[DFT-r2SCAN] ordered inverse spinel magnesium indium oxide [#91]: √⟨u_c²⟩ of Mg at 298 K = 0.074 angstrom, root mean square atomic displacement (Mg, ⊥ c, 298 K) = 0.074 angstrom, √⟨u_c²⟩ of In at 298 K = 0.068 angstrom, root mean square atomic displacement (In, ⊥ c, 298 K) = 0.067 angstrom, √⟨u_c²⟩ of O at 298 K = 0.076 angstrom, root mean square atomic displacement (O, ⊥ c, 298 K) = 0.076 angstrom